Calculated properties

| Formula | Symmetry | System | Method | Result |
|---|---|---|---|---|
| Ti8C2N3 | C2/m | (110) surface, ending in 2 Ti over CN | DFT (r2SCAN) | outward displacement of the outermost Ti atoms relative to the slab centre -0.17 angstrom |
| (001) BaO4W surface | P2_1/c | O termination above 2 O | DFT (r2SCAN) | outward displacement of the outermost O atoms relative to the slab centre -0.05 angstrom |
| (110) zircon-type GeO4Th surface | - | 2 O termination above ThGe | DFT (r2SCAN) | outward displacement of the outermost O atoms relative to the slab centre 0.02 angstrom |
| (010) BaO4Sr surface | C2/m | BaO4Sr termination above BaO4Sr | DFT (r2SCAN) | outward displacement of the outermost Ba atoms relative to the slab centre 0.03 angstrom; outward displacement of the outermost Sr atoms relative to the slab centre -0.20 angstrom |